Simulation summary

We ran DFT-r2SCAN on NiLa5 (Cmcm, no. 63) and found that its nearest neighbours (La–Ni) is 2.92 Å and its nearest neighbours (La–La) is 3.40 Å.